{"compound": "Na₆CuPt₂O₆", "space_group": "Immm", "method": "r2SCAN", "density ρ [g/cm^3]": 5.69, "energy above the lowest-energy combination of other phases [meV atom⁻¹]": 20, "atomisation energy per atom [eV atom⁻¹]": 3.81}
{"compound": "CaLa2PtO6", "space_group": "P21/c", "method": "HSE06", "calculated electronic band gap [eV]": 4.12}
{"compound": "RuPd₂Be₂", "space_group": "I4/mmm", "method": "r2SCAN", "density ρ [g/cm^3]": 9.41, "atomisation energy per atom [eV atom⁻¹]": 4.74, "total DOS at the Fermi energy [per eV per atom]": 0.70}
{"compound": "B1 PbSe", "method": "PET-MAD-S 1.6 (machine-learned potential)", "remark": "without LO-TO splitting", "ω_max(Γ) [cm⁻¹]": 47, "experiment": "zone-centre TO phonon 5.4 meV (far-infrared reflection)"}